DFT results

At the DFT (r2SCAN) level, Y3BiO6 (No. 148) shows an electron Frohlich coupling of 6.66, a hole Frohlich coupling of 5.43, a hole polaron binding of 314 meV and a mean longitudinal polar phonon of 54 meV.

According to r²SCAN+rVV10 and r²SCAN, KAgSe (P4/nmm) has an electron Frohlich coupling of 1.18, an electron polaron binding of 21 meV, an electron polaron mass of 0.22 m_e, a hole Frohlich coupling of 2.87 and a hole polaron binding of 54 meV.